Simulation summary

When CuMg2(AsO4)2 in P-1, #2 (calculated at 300 K) is calculated with r²SCAN, the median phonon mean free path for heat conduction is 47 nm, the median speed of heat-carrying phonons is 3.0 km/s and the median τ of heat-carrying phonons is 14 ps.
When half-Heusler VRuSb (calculated at 300 K) is calculated with r²SCAN, the median phonon mean free path for heat conduction is 65 nm, the median speed of heat-carrying phonons is 2.5 km/s and the median τ of heat-carrying phonons is 20 ps.